Compound  Theory  Remark  Result
trigonal Ba5Ta4O15(0001)/cubic LaP(100) stack  r2SCAN+rVV10  -  work of separation (WoS) 0.52 J/m²; shortest film–substrate distance 2.76 angstrom; dipole-induced potential shift at the interface -1.60 eV
P-3m1 Sb2Te(0001) on R-3m Sb2Te2Se(0001)  r2SCAN+rVV10  this method failed a lab check: work of separation  work of separation (WoS) 0.37 J/m²
tetragonal MgSb2O6(100)/cubic ErNiSb(110) stack  r2SCAN+rVV10  -  work of separation (WoS) 2.90 J/m²; shortest film–substrate distance 2.00 angstrom; dipole-induced potential shift at the interface 2.43 eV
cubic CaO(100)/hexagonal ScAl3C3(10-10) stack  r2SCAN+rVV10  -  work of separation (WoS) 1.30 J/m²; shortest film–substrate distance 1.84 angstrom; dipole-induced potential shift at the interface -1.78 eV
hexagonal Dy(0001)/tetragonal WSi2(001) stack  r2SCAN+rVV10  -  work of separation (WoS) 4.08 J/m²; shortest film–substrate distance 2.80 angstrom; contact potential difference -1.32 eV
tetragonal CuPN2(101)/rhombohedral RbTbSe2(10-14) stack  r2SCAN+rVV10  -  work of separation (WoS) 1.39 J/m²; shortest film–substrate distance 2.27 angstrom; dipole-induced potential shift at the interface 1.00 eV
hexagonal RhTe(10-10)/trigonal CaI2(0001) stack  r2SCAN+rVV10  this method failed a lab check: work of separation  work of separation (WoS) 0.216 J/m²
Fm-3m Au(110) on P42/mnm Bi2MgO6(110)  r2SCAN+rVV10  this method failed a lab check: work of separation  work of separation (WoS) 1.56 J/m²
tetragonal Ba2TiSi2O8(100)/hexagonal BaAl2O4(10-10) stack  r2SCAN+rVV10  -  work of separation (WoS) 1.42 J/m²; shortest film–substrate distance 1.74 angstrom; dipole-induced potential shift at the interface -0.58 eV
Fm-3m ZrN(100) on Pm-3m ScPt(110)  r2SCAN+rVV10  -  work of separation (WoS) 2.41 J/m²; shortest film–substrate distance 2.46 angstrom; contact potential difference -1.52 eV
cubic BaSe(100)/cubic BaSnO3(100) stack  r2SCAN+rVV10  -  work of separation (WoS) 0.769 J/m²; shortest film–substrate distance 2.66 angstrom; dipole-induced potential shift at the interface -0.513 eV
cubic TiN(100)/cubic HoN(100) stack  r2SCAN+rVV10  this method failed a lab check: work of separation  work of separation (WoS) 1.04 J/m²